{"compound": "AlIn3O8Zn2", "space_group": "R-3m, #166", "method": "DFT-LDA", "remark": "doubtful: it includes the strain energy of another functional's geometry", "formation energy [eV/atom]": -2.05}
{"compound": "CaYAu2", "space_group": "P4/mmm", "method": "r²SCAN", "average Ca Bader charge [e]": 1.38, "average Y Bader charge [e]": 1.72, "average Au Bader charge [e]": -1.55}
{"compound": "C2ErU", "space_group": "R-3m, #166", "method": "r²SCAN", "Wulff shape elongation": 1, "flatness of the equilibrium crystal shape": 1.018, "average surface energy γ_avg of the Wulff particle [J/m2]": 1.16, "5 nm particle formation energy [eV/atom]": -0.308}
{"compound": "CTeY2", "space_group": "R-3m, #166", "system": "temperature: 300", "method": "r²SCAN", "four-phonon scattering fraction for heat-carrying modes at room temperature from the Boltzmann transport equation with r2SCAN [%]": 7.0, "MFP below which phonons contribute 50% of κ_lat at room temperature (r²SCAN, BTE) [nm]": 16.3}